Calculated properties

compound; symmetry; functional; remark; result; experiment
LuAsP4; P21/m; r2SCAN+rVV10; -; "density 5.16 g/cm³; energy above competing phases 26 meV/atom; cohesive energy 4.22 eV/atom"; -
BiSbOS2; P4/nmm; r2SCAN+rVV10; -; density 6.57 g/cm³; -
Na2UO4; Pbca; r²SCAN; -; "density 5.75 g/cm³; cohesive energy 5.51 eV/atom"; Na2UO4 (orthorhombic, Fmmm): density 5.51 g/cm³
Ag4CuCd; C2/m; r²SCAN; -; "density 10.01 g/cm³; mean distance to the nearest neighbour 2.840 Å; lattice constant a 4.982 Å; lattice constant b 8.649 Å; lattice constant c 4.956 Å; β of the conventional cell 109.3 °"; -
MgTi3N; Pm-3m; r²SCAN; -; "density 4.14 g/cm³; energy above competing phases 97 meV/atom; cohesive energy 4.89 eV/atom; states at Fermi level 0.59 per eV per atom"; -
amorphous Hf31Ba3.4O65.5; -; r2SCAN+rVV10; a learned potential made the glass; density 8.84 g/cm³; -
Pb4S3F2; R-3m; r2SCAN+rVV10; -; "density 7.47 g/cm³; energy above competing phases 128 meV/atom; cohesive energy 3.78 eV/atom; states at Fermi level 0.01 per eV per atom"; -
Hg5MgSeTe5; P3m1; r²SCAN; -; "density 7.089 g/cm³; mean distance to the nearest neighbour 2.797 Å; lattice constant a 4.586 Å; lattice constant c 22.43 Å; mean distance from the Hg site to its 4 nearest neighbours 2.826 Å"; -
tin arsenide (SnAs); C2/m; r2SCAN+rVV10; -; "density 5.756 g/cm³; mean distance to the nearest neighbour 2.651 Å; lattice constant a 16.51 Å; lattice constant b 4.071 Å; lattice constant c 10.08 Å; β of the conventional cell 98.20 °"; -
Sc2BiSe; P63/mmc; r²SCAN; -; "density 6.65 g/cm³; cohesive energy 4.53 eV/atom; states at Fermi level 0.643 per eV per atom"; -
In2NbTi3C2; P3m1; r²SCAN; -; "density 6.71 g/cm³; energy above competing phases 0 meV/atom; cohesive energy 5.80 eV/atom; states at Fermi level 0.29 per eV per atom"; -
amorphous iron-cobalt-boron (70 at.% Fe, 6 at.% Co and 24 at.% B); -; r²SCAN; a learned potential made the glass; density 7.34 g/cm³; -